compound & symmetry & theory & result \\
\hline
BaCaTi$_2$O$_6$ & No. 225 & r²SCAN+SOC & cell volume V 484.9 Å³; number of formula units Z 4; volume per atom 12.12 Å³ \\
WReS2Te2 & P-6m2 & PBE+D3(BJ) & cell volume V 124.9 Å³; number of formula units Z 1 \\
ZnHg$_3$S$_3$Te & No. 31 & Stillinger-Weber (force field) & cell volume V 410.9 Å³; number of formula units Z 2; volume per atom 25.68 Å³ \\
fcc Co & - & PBE & cell volume V (4 atoms) 43.64 Å³ \\
KLiBe$_2$P$_2$ & No. 164 & MS0 & cell volume V (6 atoms) 102.4 Å³; volume per atom 17.06 Å³ \\
AsSbSeTe2 & Imm2 & PET-OMAD-S (machine-learned potential) & cell volume V (Z = 4) 538.8 Å³; volume per atom 26.94 Å³ \\
LaSb$_2$O$_4$Cl & No. 123 & SevenNet-0+D3(BJ) (machine-learned potential) & cell volume V (8 atoms) 131.4 Å³; volume per atom 16.42 Å³ \\
Gd$_3$AlC & No. 221 & SevenNet-l3i5 (machine-learned potential) & cell volume V 120.3 Å³; number of formula units Z 1 \\
NaAuCl$_2$ & No. 38 & SevenNet-l3i5 (machine-learned potential) & cell volume V (8 atoms) 198.2 Å³ \\
ScGaS$_3$ & No. 156 & PBE+D3(BJ) & cell volume V 104.7 Å³; number of atoms in the cell 5 \\
NiAu$_3$ & No. 139 & PET-OMat-S (machine-learned potential) & cell volume V (8 atoms) 129.3 Å³; volume per atom 16.16 Å³ \\
Fe$_3$Co$_2$Pt$_4$Ni$_3$ & No. 10 & EAM (force field) & cell volume V (Z = 1) 144.7 Å³ \\